Computed values

[DFT-r2SCAN] CaSc2S4 (Fd-3m, cubic): first-order pressure coefficient of the electronic gap = -7.5 meV/GPa, calculated ∂Eg/∂(ln V) = 0.52 eV, calculated V(∂Eg^dir/∂V) = 0.52 eV, bulk modulus = 68.7 GPa
[r2SCAN+U] FeCrO3 (R-3, rhombohedral): first-order pressure coefficient of the electronic gap = -6.1 meV/GPa, calculated ∂Eg/∂(ln V) = 1.34 eV, calculated V(∂Eg^dir/∂V) = 1.17 eV, log-log slope of magnetic moment versus volume = 0.22, bulk modulus = 221 GPa
[r2SCAN+U] GaCrAsO6 (P42nm, tetragonal): first-order pressure coefficient of the electronic gap = 7.7 meV/GPa, calculated ∂Eg/∂(ln V) = -1.85 eV, calculated V(∂Eg^dir/∂V) = -1.95 eV, log-log slope of magnetic moment versus volume = 0.69, bulk modulus = 240 GPa
[DFT-r2SCAN] AgPO4 (C2/c, monoclinic): first-order pressure coefficient of the electronic gap = 72.0 meV/GPa, calculated ∂Eg/∂(ln V) = -2.05 eV, calculated V(∂Eg^dir/∂V) = -2.07 eV, bulk modulus = 28.5 GPa
[DFT-r2SCAN] Bi3In5S12 (C2/m, monoclinic): first-order pressure coefficient of the electronic gap = -7.7 meV/GPa, calculated ∂Eg/∂(ln V) = 0.34 eV, bulk modulus = 43.7 GPa
[DFT-r2SCAN] KTaS5 (P21/c, monoclinic): first-order pressure coefficient of the electronic gap = -58.3 meV/GPa, calculated ∂Eg/∂(ln V) = 1.02 eV, calculated V(∂Eg^dir/∂V) = 0.55 eV, bulk modulus = 17.5 GPa
[DFT-r2SCAN] Sc3MoN4 (P2/c, monoclinic): first-order pressure coefficient of the electronic gap = -16.7 meV/GPa, calculated ∂Eg/∂(ln V) = 3.82 eV, calculated V(∂Eg^dir/∂V) = 3.19 eV, log-log slope of magnetic moment versus volume = 3.11, bulk modulus = 229 GPa
[DFT-r2SCAN] K2Al2Sb2O7 (P-3m1): first-order pressure coefficient of the electronic gap = -55.4 meV/GPa, calculated ∂Eg/∂(ln V) = 2.47 eV, calculated V(∂Eg^dir/∂V) = 1.23 eV, bulk modulus = 44.6 GPa
[DFT-r2SCAN] PtS (platinum(II) sulfide) (P42/m, tetragonal): first-order pressure coefficient of the electronic gap = 9.4 meV/GPa, calculated ∂Eg/∂(ln V) = -1.49 eV, calculated V(∂Eg^dir/∂V) = -1.72 eV, bulk modulus = 159 GPa
[DFT-r2SCAN] SrMg2WN4 (Pmn21, orthorhombic): first-order pressure coefficient of the electronic gap = 29.5 meV/GPa, calculated ∂Eg/∂(ln V) = -2.93 eV, calculated V(∂Eg^dir/∂V) = -3.81 eV, bulk modulus = 99.4 GPa
[DFT-r2SCAN] Ba3Rh2O9 (R-3c, rhombohedral): first-order pressure coefficient of the electronic gap = -13.8 meV/GPa, calculated ∂Eg/∂(ln V) = 1.08 eV, calculated V(∂Eg^dir/∂V) = 1.20 eV, log-log slope of magnetic moment versus volume = 0.36, bulk modulus = 78.8 GPa
[DFT-r2SCAN] Na4SiO4 (sodium orthosilicate) (P-1, triclinic): first-order pressure coefficient of the electronic gap = 69.5 meV/GPa, calculated ∂Eg/∂(ln V) = -4.48 eV, calculated V(∂Eg^dir/∂V) = -4.56 eV, bulk modulus = 64.4 GPa
[DFT-r2SCAN] NaSm3GeS7 (P63) (remark: 4f levels left out): first-order pressure coefficient of the electronic gap = -33.8 meV/GPa, calculated ∂Eg/∂(ln V) = 2.29 eV, calculated V(∂Eg^dir/∂V) = 1.86 eV, bulk modulus = 67.8 GPa
[DFT-r2SCAN] La2RhRuO8 (P-1, triclinic): first-order pressure coefficient of the electronic gap = -22.6 meV/GPa, calculated ∂Eg/∂(ln V) = 1.68 eV, calculated V(∂Eg^dir/∂V) = 1.85 eV, log-log slope of magnetic moment versus volume = 0.84, bulk modulus = 74.4 GPa
[r2SCAN+U] Sr3Co2RhO9 (C2): first-order pressure coefficient of the electronic gap = 3.2 meV/GPa, calculated ∂Eg/∂(ln V) = -0.46 eV, calculated V(∂Eg^dir/∂V) = 0.04 eV, log-log slope of magnetic moment versus volume = 0.26, bulk modulus = 142 GPa
[DFT-r2SCAN] tetragonal barium metaplumbate: first-order pressure coefficient of the electronic gap = 7.7 meV/GPa, calculated ∂Eg/∂(ln V) = -0.91 eV, calculated V(∂Eg^dir/∂V) = -0.91 eV, bulk modulus = 118 GPa